According to r2SCANh, Al1 Li1 O6 Si2 [C2/c] has an E_f of -3.06 eV/atom. When it is measured, the formation enthalpy is -3053.5 kJ/mol (α-spodumene, 298.15 K). At the r2SCAN+D4 level, Br1 F6 K1 [R-3] shows an E_f of -1.62 eV/atom. According to r2SCAN, Ir1 Mo1 Ni2 [I-4m2] has an E_f of -0.16 eV/atom. At the r2SCAN+rVV10 level, C6H18Cl2CoN18O4 [P1] shows an E_f of -0.06 eV/atom. According to PET-OMat-S (machine-learned potential), Cr1 W2 [C2/m] has an E_f of 0.07 eV/atom. According to r2SCAN, Mn1 Pt1 Zn1 [P-62m] has an E_f of -0.55 eV/atom. According to PBEsol, Cd3 Pb1 S3 Se1 [Cm] has an E_f of -0.53 eV/atom. According to r2SCAN+rVV10, InGaBi [I4mm] has an E_f of 0.13 eV/atom.